Computed values

Task: estimate the TM result for a (100)-oriented slab of PdAu (~9 Å thick ({0001} of the parent hexagonal lattice), outermost Au replaced by Hg) (remark: doubtful: the cells may differ in a second way, such as a distortion that only some of them made, so their differences needn't come from the stated change).
Answer: density of states within about 0.2 eV of the Fermi level 0.563 states/eV per atom

Task: estimate the DFT (r2SCAN) result for FeCo₂Pt (space group I4̄m2).
Answer: sizes of spin moments (with spin-orbit coupling, Fe) 3.12 μB, sizes of spin moments (with spin-orbit coupling, Co) 1.99 μB, sizes of spin moments (with spin-orbit coupling, Pt) 0.36 μB and net spin moment (with spin-orbit coupling) 7.07 μB per formula unit

Task: estimate the DFT (r2SCAN) result for AuVSe₂ (space group P6₃/mmc).
Answer: electron density of states mass 2.6 m_e, effective density of conduction states at 300 K 1e+20 per cm³, distance to the next conduction band of its spin 0.00 eV, hole mass 3.6 m_e, hole density of states mass 5.0 m_e and effective density of valence states at 300 K 2.8e+20 per cm³

Q: What does DFT (r2SCAN) give for defect chalcopyrite CdGa2Te4 (space group I-4)?
A: The shear modulus is 18 GPa and the Young's modulus is 44 GPa.

Task: estimate the DFT (r2SCAN) result for Ca₃LaCr₂Ti₂O₁₂ (space group P1).
Answer: volume 11.1 Å³ per atom

Task: estimate the DFT (r2SCAN) result for AgCu₂SbSe₄ (space group I4̄2m) (at 300 kelvin).
Answer: cubic forces at classical thermal displacements percent of harmonic 26, four phonon percent of heat carrying phonons scattering 28 and tunnelling percent of conductivity 10

Q: What does G₀W₀@r2SCAN give for rhombohedral BiAlO₃?
A: The computed band gap by G0W0 is 4.41 eV.

Q: What does r2SCAN+rVV10 shifted to the HSE06 gap give for C11H10Cl2CuIN2S2 (space group P-1)?
A: The refractive index at 589 nm (at 51° from b) is 1.86, the refractive index at 589 nm (at 40° from b) is 1.94 and the refractive index at 589 nm (at 38° from c) is 2.03.

Task: estimate the DFT (r2SCAN) result for YMgAl (space group P-62m).
Answer: electrons per atom (filled shells, Y 4d) 2.2, band centre from the Fermi level (filled shells, Y 4d) -1.69 eV, electrons per atom (filled shells, Al 3p) 3.0 and band centre from the Fermi level (filled shells, Al 3p) -1.83 eV

Q: What does DFT (r2SCAN) give for Tl₂UPuO₆ (space group Fm3̄m)?
A: The nearest neighbours (U–O) is 2.09 Å, the nearest neighbours (Pu–O) is 2.24 Å and the nearest neighbours (Tl–O) is 3.06 Å.

Task: estimate the DFT (r2SCAN) result for BaSr₃HfTiO₈ (space group Amm2).
Answer: magnetic moment 0.00 μB per atom

Task: estimate the r2SCAN with HSE06 band edges result for manganese substituting for beryllium (MnBe) in Ag₂BeSiS₄ (space group I4̄) (under the most favorable growth conditions for the defect) (remark: further charges may be stable).
Answer: formation energy with Fermi level at valence band top (charge -1) 3.48 eV, formation energy with Fermi level at valence band top (charge -2) 7.30 eV and formation energy with Fermi level at valence band top (charge -3) 10.83 eV

Q: What does r2SCAN+rVV10 give for CaIn2SnBi2 (space group Pmc21)?
A: The interband ε2 (3 eV) is 14 and the interband ε2 (5 eV) is 4.1.

Task: estimate the DFT-PBEsol result for CsUZrTe₅ (space group Pmma) (strained +1.5% in shear between [001] and [010]) (remark: doubtful).
Answer: magnetic moment 0.21 μB per atom

Task: estimate the MACE-MPA-0 (machine-learned potential) result for Zn3V2O8 (space group P-1) (at 15 GPa) (remark: without LO-TO splitting).
Answer: highest zone-center phonon 853 cm⁻¹

Task: estimate the r2SCAN with HSE06 band edges result for a nitrogen interstitial (Nᵢ) in ordered Sc₀.₂₅Al₀.₇₅N (space group Cm).
Answer: zero phonon line (hole capture at charge -1) 2.65 eV, relaxation energy (hole capture at charge -1) 0.97 eV, mean phonon energy (hole capture at charge -1) 71 meV, lower bound on the Huang Rhys factor (hole capture at charge -1) 13.7, classical barrier to nonradiative capture (hole capture at charge -1) 0.73 eV and emission peak if radiative (hole capture at charge -1) 1.68 eV

Q: What does PBEsol+DMFT give for CoNi₂Sb₈ (space group P1̄)?
A: The largest lasting moment of a d shell in the paramagnet is 0.067 μB, the largest instantaneous moment of a d shell is 1.316 μB and the mass enhancement of the quasiparticles is 1.124.

Q: What does HSE06 + SOC give for negative charge carriers (e⁻) in Hf₂TiS₆ (space group C2/m)?
A: The Seebeck coefficient at 300 K (doping 1e+18 per cm³) is -613 μV/K, the Seebeck coefficient at 300 K (doping 1e+19 per cm³) is -416 μV/K, the Seebeck coefficient at 300 K (doping 1e+20 per cm³) is -230 μV/K and the Seebeck coefficient at 300 K (doping 1e+21 per cm³) is -82 μV/K.

Task: estimate the DFT (r2SCAN) result for SrAg₃Cd₂ (space group P6/mmm).
Answer: computed band gap 0.00 eV

Q: What does DFT (r2SCAN) give for W2C (space group Pnnm)?
A: The computed band gap with spin-orbit coupling is 0.00 eV.
Experiment gives W2C (hexagonal) a band gap of 0 eV (a metal, no gap).

Task: estimate the DFT (r2SCAN) result for TlAgBaF₆ (space group P312).
Answer: field gradient Vzz (Tl) 3.35 ×10²¹ V/m², field gradient's asymmetry (Tl) 0.00, field gradient Vzz (Ag) 2.98 ×10²¹ V/m², field gradient's asymmetry (Ag) 0.00, field gradient Vzz (Ba) -1.25 ×10²¹ V/m² and field gradient's asymmetry (Ba) 0.00

Task: estimate the r2SCAN+rVV10 result for Cs₂SiS₃ (space group C2/m).
Answer: hole mass (along a) 3.9 m_e, hole mass (along b) 7.0 m_e and hole mass (normal to the ab plane) 14 m_e

Q: What does DFT (r2SCAN) give for W₆B₄C (space group Pbam)?
A: The interband ε2 (0.5 eV) is 80, the interband ε2 (0.75 eV) is 54, the interband ε2 (1 eV) is 47, the interband ε2 (1.25 eV) is 43, the interband ε2 (1.5 eV) is 42 and the interband ε2 (2 eV) is 35.

Q: What does DFT (r2SCAN) give for AcAlIO6 (space group P312)?
A: The magnetisation is 0.089 T and the spin polarisation at Fermi level is 55 %.

Task: estimate the PET-MAD-S 1.6 (machine-learned potential) result for GaAl4N2As3 (space group I-4m2) (on the lattice of InAl4N2As3).
Answer: bulk modulus 78 GPa

Q: What does r2SCAN+rVV10 give for a Ta₂Se₃(101̄) (P2₁/m)/HfO₂(100) (Pca2₁) junction (remark: this method failed a lab check: work of separation)?
A: The work of separation is 0.414 J/m².

Task: estimate the DFT (r2SCAN) result for pyrochlore Y₂Ru₂O₇.
Answer: gap slope with pressure -3.5 meV/GPa, computed gap slope with log volume 0.73 eV, computed least direct gap slope with log volume 0.73 eV, log moment slope with log volume 0.38 and hydrostatic bulk modulus 208 GPa

Q: What does r2SCAN+rVV10 give for HfTiSe₃Te (space group Cm)?
A: The volume is 25.2 Å³ per atom.

Task: estimate the DFT (r2SCAN) result for TlRuTeO6 (space group P312).
Answer: sizes of spin moments (with spin-orbit coupling, Ru) 1.49 μB

Q: What does DFT (r2SCAN) give for the (010) surface of LaV3O9 (space group P21/m) (ending in O over V)?
A: The surface energy is 0.54 J/m².

Q: What does DFT (r2SCAN) give for Co₅Ni₂Rh (space group Pmmn)?
A: The nearest neighbours (Co–Ni) is 2.45 Å, the nearest neighbours (Co–Co) is 2.46 Å and the nearest neighbours (Ni–Rh) is 2.51 Å.

Task: estimate the r2SCAN with HSE06 band edges result for F on O's site in BaPdTeO6 (space group P312).
Answer: zero phonon line (hole capture at charge 0) 1.82 eV, relaxation energy (hole capture at charge 0) 0.96 eV, mean phonon energy (hole capture at charge 0) 36 meV, lower bound on the Huang Rhys factor (hole capture at charge 0) 26.5, classical barrier to nonradiative capture (hole capture at charge 0) 0.19 eV and emission peak if radiative (hole capture at charge 0) 0.86 eV